Computed values

Q: What does DFT-PBEsol give for Co3Cu4 (R3m) (remark: another spin order may be lower)?
A: The magnetic moment per formula unit is 4.60 μB.